Simulation summary

Ni2Al (space group Fd-3m)
functional: GGA-PBEsol
remark: without LO-TO splitting
highest zone-center phonon: 436 cm⁻¹

Cu2Au4Zn (space group I4/mmm)
functional: r²SCAN
states at the Fermi level: 0.23 per eV per atom

SrAg2Sn2 (space group P4/nmm)
functional: r²SCAN
electrons per atom (filled shells, Ag 4d): 9.8
band centre from the Fermi level (filled shells, Ag 4d): -5.12 eV
electrons per atom (filled shells, Sn 5s): 1.6
band centre from the Fermi level (filled shells, Sn 5s): -7.26 eV
electrons per atom (filled shells, Sn 5p): 3.3
band centre from the Fermi level (filled shells, Sn 5p): -2.42 eV

(100)-oriented SrO2 surface (space group Cmcm), 7.7 Å film
functional: LDA
remark: doubtful: it includes the strain energy of another functional's geometry
surface energy: 0.55 J/m²

Rb4Au7Sn2 (space group R-3m), 119Sn Mössbauer spectrum
functional: r²SCAN
isomer shift against CaSnO3 or SnO2 (Sn): 1.80 mm/s
quadrupole splitting (Sn): -0.51 mm/s
field gradient Vzz (Sn): 6.13 ×10²¹ V/m²
field gradient's asymmetry (Sn): 0.00

CaLaPTe (space group R3m)
functional: PET-OMAD-S (machine-learned potential)
shear modulus (Hill average): 28.62 GPa
Young's modulus (Hill average): 73.53 GPa
elastic constant C11: 97.84 GPa
elastic constant C12: 34.82 GPa
elastic constant C13: 43.07 GPa
elastic constant C33: 76.44 GPa

PbNd2Si2Se8 (space group Cc)
functional: r²SCAN+rVV10
static dielectric constant: 15.9

AgSnO(AsO4) (space group C2/c), Mn incorporated on the Sn sublattice, in equilibrium with the phases into which the crystal would decompose
functional: r²SCAN with HSE06 band edges
remark: further charges may be stable
formation energy with Fermi level at valence band top (charge -1): 1.87 eV